With HSE06 + SOC, we obtain for the junction between InSb0.5625P0.4375 and In0.6875Al0.3125As0.1875Sb0.8125 (substrate: InSb0.5625P0.4375(001)) an E_c(In0.6875Al0.3125As0.1875Sb0.8125) - E_c(InSb0.5625P0.4375) of 0.350 eV, an E_v(InSb0.5625P0.4375) - E_v(In0.6875Al0.3125As0.1875Sb0.8125) of -0.156 eV, a theoretical E_g(InSb0.5625P0.4375) of 0.369 eV and a theoretical E_g(In0.6875Al0.3125As0.1875Sb0.8125) of 0.563 eV.